First-principles data

With DFT-r2SCAN, we obtain for NaCa2PuO6 in P21/c an abs(m_spin) on Pu (SOC) of 1.06 μB and a net spin moment with SOC of 0.97 μB per formula unit.